Simulation summary

amorphous S58Si42 by r2SCAN (remark: a learned potential made the glass) => static dielectric constant 5.601
amorphous La52Nb48 oxide by r2SCAN (remark: a learned potential made the glass) => static dielectric constant 22.253
amorphous La55Zr37Y8 oxynitride with 39% N by r2SCAN (remark: a learned potential made the glass) => static dielectric constant 26.222
amorphous Al2O3-B2O3-BaO-SiO2 (molar ratio 34.6:19.2:32.3:13.8) by r2SCAN (remark: a learned potential made the glass) => static dielectric constant 8.382
amorphous Al2O3-Y2O3-Sc2O3-La2O3 (28 mol% Y2O3, 13 mol% Sc2O3 and 9 mol% La2O3, balance Al2O3) by r2SCAN (remark: a learned potential made the glass) => static dielectric constant 14.153
amorphous TiO2-ZrO2 (30 mol% ZrO2, balance TiO2) by r2SCAN (remark: a learned potential made the glass) => static dielectric constant 27.964
amorphous Ta2O5-BaO (molar ratio 42.9:57.1) by r2SCAN (remark: a learned potential made the glass) => static dielectric constant 14.008
amorphous Ta39Nb31Hf18Ge12 oxide by r2SCAN (remark: a learned potential made the glass) => static dielectric constant 16.653
amorphous Ta64Ti13Zr12Si11 oxide by r2SCAN (remark: a learned potential made the glass) => static dielectric constant 17.558
amorphous HfO2-SrO-BaO-SiO2 (molar ratio 50:27:18:5) by r2SCAN (remark: a learned potential made the glass) => static dielectric constant 15.5
amorphous ZnO-Ga2O3 (molar ratio 87.6:12.4) by r2SCAN (remark: a learned potential made the glass) => static dielectric constant 11.6
amorphous Nb74Te26 oxide by r2SCAN (remark: a learned potential made the glass) => static dielectric constant 25.721